Computed values

| Formula | Symmetry | Theory | Result |
|---|---|---|---|
| potassium monophosphide | P2₁2₁2₁ | r2SCAN+rVV10 | conventional cell volume (Z = 8) 435.4 Å³ |
| Al1 N6 Sc2 Y3 | Cm | MACE-MPA-0 (machine-learned potential) | conventional cell volume 308.4 Å³; number of atoms in the cell 24 |
| In2GaAlSb4 | Cm | PET-OMat-S (machine-learned potential) | conventional cell volume (16 atoms) 531.9 Å³ |
| Er1 I1 Se1 | Pmmn | r2SCAN+rVV10 | conventional cell volume 204.5 Å³; number of formula units Z 2; volume per atom 34.09 Å³ |